[r²SCAN+rVV10] Cu2ZnGe5P8 (I-4m2): atomic volume = 19.1 Å^3/atom
[r²SCAN+U] triclinic Cr6O11 (P-1) (remark: not an altermagnet): current spin polarization P (maximized over direction) = 0.00 %, maximal altermagnetic spin-splitting energy = 0.00 eV, average altermagnetic spin splitting = 0.000 eV
[r2SCAN] orthorhombic Co6Hf5Ta (Immm): Ta magnetic moment = 0.05 μ_B
[r2SCAN] tetragonal Au4Mg3Zr (P4/mmm): density of electronic states at εF = 0.37 per eV per atom
[r2SCAN] monoclinic CdGa2S4 (C2/m): shear modulus G = 16.5 GPa, elastic modulus (E) = 41.6 GPa
[r²SCAN+SOC] tetragonal O2SScY (P4mm): spin splitting ΔEVB = 0.00 meV, spin-splitting energy ΔE (CB) = 0.00 meV
[r²SCAN+rVV10] orthorhombic As2Cs2Zr (Ibam): splitting of the top two valence bands = 0.61 eV
[HSE06+BSE] orthorhombic Ca2O4Zr (Pbam): electron–hole binding energy of the lowest direct excitonic state = 0.815 eV, refractive index n at 589 nm with electron-hole interaction = 1.998
[HSEsol] CsNaZnS2, (001) film, about 8 Å thick (on the ordered crystal's own axes), with O for the outermost S: electron affinity χ = 1.31 eV
[r2SCAN] monoclinic CaO6Sr2W (P21/c), neutral Sr vacancy (V(Sr)), μ_Sr at the Sr-rich limit: formation energy without structural relaxation = 10.66 eV, ΔM_tot = 2 μ_B
[DD-RSH-CAM] zircon-type O4ScV, H at an interstitial site (H(i)) (remark: further charges may be stable): luminescence band width at 300 K for capture of a hole by the defect with charge 0 = 0.85 eV
[PBEsol+D3] orthorhombic Cu2Se4SiZn (Pmn21), Sb at the Zn position (Sb(Zn)), 1 of 4 replaced: calculated highest occupied to lowest unoccupied eigenvalue gap = 0.016 eV